DFT results

Task: estimate the DFT (LDA) result for MoSeTe (P-6m2).
Answer: unit cell volume (Z = 2) 129.8 Å³ and volume per atom 21.64 Å³

Q: What does DFT-r2SCAN give for Y2TcO5 (C2/m)?
A: The unit cell volume is 422.4 Å³ and the number of atoms in the cell is 32.

Task: estimate the DFT-PBE result for LaFeCu4In (R-3m).
Answer: unit cell volume (hexagonal axes) 696.4 Å³ and number of atoms in the cell 42

Q: What does DFT-r2SCAN give for Zr6CBi (R-3)?
A: The unit cell volume (hexagonal axes) is 514.1 Å³, the number of atoms in the cell is 24 and the volume per atom is 21.42 Å³.

Q: What does MACE-MPA-0+D3(BJ) (machine-learned potential) give for Ti2CO2 (I-4m2) (remark: doubtful: it relaxed to a cell whose proportions differ from the given one's by over 8%)?
A: The unit cell volume (Z = 2) is 118.5 Å³.

Q: What does DFT-PBEsol give for CrCu8 (I4/mmm)?
A: The unit cell volume is 209.8 Å³ and the number of atoms in the cell is 18.

Task: estimate the N12 result for Mg3La3IrPd2 (P-62m).
Answer: unit cell volume (Z = 1) 208.3 Å³

Task: estimate the r²SCAN+rVV10 result for Pb3Bi2Te6 (R-3m).
Answer: unit cell volume (hexagonal axes) 1139 Å³ and number of atoms in the cell 33

Task: estimate the DFT-r2SCAN result for CoIr3Pt4Si4 (I-42m).
Answer: unit cell volume 346.1 Å³, number of atoms in the cell 24 and volume per atom 14.42 Å³

Q: What does DFT-r2SCAN give for ordered Hg0.4Cd0.4Zn0.2Te (C2)?
A: The unit cell volume is 677.2 Å³ and the number of atoms in the cell is 20.

Task: estimate the DFT-PBEsol result for Ti2NbVSi8 (C222).
Answer: unit cell volume (24 atoms) 326.3 Å³

Task: estimate the rev-vdW-DF2 result for antifluorite rubidium oxide.
Answer: unit cell volume (Z = 4) 307.2 Å³

Q: What does r²SCAN+rVV10 give for RaICl (Pnma)?
A: The unit cell volume (Z = 4) is 440.2 Å³ and the volume per atom is 36.68 Å³.

Q: What does DFT-PBEsol give for IrRu3 (C2/m)?
A: The unit cell volume is 108.3 Å³ and the number of atoms in the cell is 8.

Task: estimate the DFT-r2SCAN result for antiperovskite La3InN (Pm-3m).
Answer: unit cell volume 135.7 Å³ and number of formula units Z 1

Task: estimate the r²SCAN+rVV10 result for CdAs (Pbca).
Answer: unit cell volume 376.6 Å³, number of atoms in the cell 16 and volume per atom 23.54 Å³

Task: estimate the DFT-r2SCAN result for ScGaO3 (Cm).
Answer: unit cell volume (Z = 4) 224.7 Å³

Q: What does r²SCAN+rVV10 give for Sr3Au4Sb4 (Immm)?
A: The unit cell volume (22 atoms) is 594.2 Å³.

Task: estimate the DFT-PBEsol result for CsAuS (Cmcm).
Answer: unit cell volume (Z = 4) 390.6 Å³

Q: What does rev-vdW-DF2 give for TiMoReSe6 (Cm)?
A: The unit cell volume (18 atoms) is 370.2 Å³ and the volume per atom is 20.57 Å³.

Task: estimate the DFT-PBEsol result for MgHfPtZn (P4/nmm).
Answer: unit cell volume 135.1 Å³ and number of formula units Z 2

Q: What does DFT-r2SCAN give for Ba2NiPd3Sn4 (P-4m2)?
A: The unit cell volume is 240.5 Å³ and the number of atoms in the cell is 10.

Q: What does DFT-r2SCAN give for ScFe2Pt9 (P4/mmm)?
A: The unit cell volume is 180.4 Å³ and the number of formula units Z is 1.

Task: estimate the r²SCAN+rVV10 result for CuNi2Te3 (P21/m).
Answer: unit cell volume 253.7 Å³ and number of formula units Z 2